{"formula": "copper cadmium titanium sulfide Cu2CdTiS4", "sg": "I-42m", "case": "under uniaxial strain of -1.5% in the [100] direction, other dimensions fixed", "xc": "r2SCAN meta-GGA", "remark": "without LO-TO splitting", "highest zone-center phonon frequency [cm-1]": 420}
{"formula": "Sc-Pt-Ni-Cu compound ScPtNiCu", "sg": "Pmmm", "xc": "DFT (PBEsol)", "remark": "without LO-TO splitting", "highest zone-center phonon frequency [cm-1]": 274}